First-principles data

## AlZnZrMg [Pmmm]
r²SCAN results
per-atom electron population of the occupied Zr(4d) states: 3.7
occupied Zr 4d band center relative to the Fermi level: -1.64 eV
per-atom electron population of the occupied Zn(3d) states: 9.9
occupied Zn 3d band center relative to the Fermi level: -7.18 eV
per-atom electron population of the occupied Al(3p) states: 2.8
occupied Al 3p band center relative to the Fermi level: -2.52 eV

## VNiAs [P-62m]
r²SCAN results
per-atom electron population of the occupied As(4p) states: 3.9
occupied As 4p band center relative to the Fermi level: -5.18 eV

## FeIr [Pnma]
r²SCAN results
per-atom electron population of the occupied Fe(3d) states: 6.6
occupied Fe 3d band center relative to the Fermi level: -3.36 eV
per-atom electron population of the occupied Ir(5d) states: 8.0
occupied Ir 5d band center relative to the Fermi level: -3.65 eV

## InGe₂TaO₈ [I4̄m2]
r²SCAN results
per-atom electron population of the occupied In(5s) states: 0.5
occupied In 5s band center relative to the valence band maximum: -4.91 eV
per-atom electron population of the occupied In(5p) states: 0.7
occupied In 5p band center relative to the valence band maximum: -3.28 eV
per-atom electron population of the occupied Ge(4s) states: 0.5
occupied Ge 4s band center relative to the valence band maximum: -6.93 eV

## PdRh₆Cr₂ [C2/m]
r²SCAN results
per-atom electron population of the occupied Cr(3d) states: 4.8
occupied Cr 3d band center relative to the Fermi level: -2.30 eV
per-atom electron population of the occupied Rh(4d) states: 8.2
occupied Rh 4d band center relative to the Fermi level: -2.95 eV
per-atom electron population of the occupied Pd(4d) states: 9.2
occupied Pd 4d band center relative to the Fermi level: -3.55 eV

## Pd₂Lu₅Sb [I4/mcm]
r²SCAN results
per-atom electron population of the occupied Lu(5d) states: 2.1
occupied Lu 5d band center relative to the Fermi level: -2.20 eV
per-atom electron population of the occupied Lu(4f) states: 14
occupied Lu 4f band center relative to the Fermi level: -5.31 eV
per-atom electron population of the occupied Pd(4d) states: 9.2
occupied Pd 4d band center relative to the Fermi level: -3.79 eV

## Ca2MnAlS5 [Cmc21]
r²SCAN results
per-atom electron population of the occupied Mn(3d) states: 5.3
occupied Mn 3d band center relative to the valence band maximum: -3.22 eV
per-atom electron population of the occupied Al(3p) states: 1.7
per-atom electron population of the occupied S(3p) states: 5.0
occupied S 3p band center relative to the valence band maximum: -2.80 eV

## Al₄GaCo₂Zr [I4/mmm]
r²SCAN results
per-atom electron population of the occupied Zr(4d) states: 3.4
occupied Zr 4d band center relative to the Fermi level: -2.19 eV
per-atom electron population of the occupied Co(3d) states: 8.1
occupied Co 3d band center relative to the Fermi level: -1.88 eV
per-atom electron population of the occupied Ga(4s) states: 1.1
occupied Ga 4s band center relative to the Fermi level: -6.28 eV

## Pd6InAl [P4/mmm]
r²SCAN results
per-atom electron population of the occupied Pd(4d) states: 9.3
occupied Pd 4d band center relative to the Fermi level: -2.67 eV
per-atom electron population of the occupied In(5s) states: 1.1
occupied In 5s band center relative to the Fermi level: -5.90 eV
per-atom electron population of the occupied In(5p) states: 1.9
occupied In 5p band center relative to the Fermi level: -3.64 eV

## C₁₈H₁₇ClN₂O₂ [P1̄]
r2SCAN+rVV10 results
per-atom electron population of the occupied C(2p) states: 2.7
occupied C 2p band center relative to the valence band maximum: -5.54 eV
per-atom electron population of the occupied H(1s) states: 0.7
occupied H 1s band center relative to the valence band maximum: -6.29 eV
per-atom electron population of the occupied O(2p) states: 4.3
occupied O 2p band center relative to the valence band maximum: -4.76 eV

## LaSn3 [P63/mmc]
r²SCAN results
per-atom electron population of the occupied La(5d) states: 2.2
occupied La 5d band center relative to the Fermi level: -2.67 eV
per-atom electron population of the occupied La(4f) states: 0.2
occupied La 4f band center relative to the Fermi level: -1.13 eV
per-atom electron population of the occupied Sn(5s) states: 1.5
occupied Sn 5s band center relative to the Fermi level: -7.00 eV

## CoKCs₂F₆ [Immm]
r2SCAN+U results
per-atom electron population of the occupied F(2p) states: 5.7
occupied F 2p band center relative to the valence band maximum: -1.75 eV

## Al₄Pd₂MgSc [Amm2]
r²SCAN results
per-atom electron population of the occupied Sc(3d) states: 1.8
occupied Sc 3d band center relative to the Fermi level: -2.00 eV
per-atom electron population of the occupied Pd(4d) states: 9.3
occupied Pd 4d band center relative to the Fermi level: -4.22 eV
per-atom electron population of the occupied Al(3p) states: 2.4
occupied Al 3p band center relative to the Fermi level: -3.19 eV

## hydrochlorothiazide form I (C₇H₈ClN₃O₄S₂)
r2SCAN+rVV10 results
per-atom electron population of the occupied N(2p) states: 3.9
occupied N 2p band center relative to the valence band maximum: -5.37 eV
per-atom electron population of the occupied S(3p) states: 1.5
occupied S 3p band center relative to the valence band maximum: -7.76 eV
per-atom electron population of the occupied Cl(3p) states: 5.0
occupied Cl 3p band center relative to the valence band maximum: -3.42 eV

## K2LiP [Cmcm]
r2SCAN+rVV10 results
per-atom electron population of the occupied K(3p) states: 6.0
occupied K 3p band center relative to the valence band maximum: -14.41 eV
per-atom electron population of the occupied P(3p) states: 4.8
occupied P 3p band center relative to the valence band maximum: -0.46 eV

## CuFe₂As₂O₁₀H₂ [P1̄]
r2SCAN+U results
per-atom electron population of the occupied As(4s) states: 0.5
occupied As 4s band center relative to the valence band maximum: -8.94 eV
per-atom electron population of the occupied As(4p) states: 1.1
occupied As 4p band center relative to the valence band maximum: -4.87 eV
per-atom electron population of the occupied O(2p) states: 5.1
occupied O 2p band center relative to the valence band maximum: -2.83 eV